| compound | method | remark | result |
|---|---|---|---|
| chalcopyrite CaGeN2 | DFT-r2SCAN | - | heat of formation -0.79 eV/atom |
| Au3In on top of Cd2SeTe(110) | r²SCAN with HSE06 band edges | this method failed its lab check | n-type SBH 0.15 eV; p-type SBH 0.94 eV |